DFT results

r²SCAN run on CuCoIrS4 (Imma, no. 74) finished: net magnetic moment = 0.00 μB/atom
r²SCAN run on HfNbC2 (R-3m, no. 166) finished: net magnetic moment = 0.00 μB/atom